DFT results

BaPbTi₂O₆ [R3m] | GGA-PBEsol | volume of the unit cell (hexagonal axes): 375.1 Å³ | number of formula units Z: 3
Mg₂TeSe [R3m] | HSEsol | conventional cell volume (hexagonal axes): 351.6 Å³ | number of formula units Z: 3
Mn₂Fe₃Zn₃ [Pmmm] | GGA-PBEsol | unit cell volume: 95.90 Å³ | number of formula units Z: 1
TaAl₂ [Cmmm] | GGA-PBE | unit cell volume (Z = 4): 195.0 Å³ | volume per atom: 16.25 Å³
Cu₂ZnSnSe₄ [I-42m] | PBE+D3(BJ) | conventional cell volume: 369.7 Å³ | number of atoms in the cell: 16
MnP-type PdGe | PET-MAD-S 1.6 (machine-learned potential) | unit cell volume: 129.7 Å³ | number of atoms in the cell: 8 | volume per atom: 16.21 Å³
HfTiO₄ [Pmmm] | r²SCAN | unit-cell volume (12 atoms): 137.7 Å³
YNiAl [P-62m] | GGA-PBEsol | unit cell volume: 158.4 Å³ | number of formula units Z: 3
Rb2I3BrF2 [Pmm2] | GGA-PBEsol | unit cell volume: 265.4 Å³ | number of atoms in the cell: 8
TeS [P3₂21] | r²SCAN+rVV10 | unit-cell volume: 171.7 Å³ | number of atoms in the cell: 6
BaPd [P63/mmc] | r²SCAN | volume of the conventional unit cell (4 atoms): 124.5 Å³
NiBi₂ [P6₃/mmc] | OFR2 | unit cell volume (Z = 4): 287.6 Å³ | volume per atom: 23.97 Å³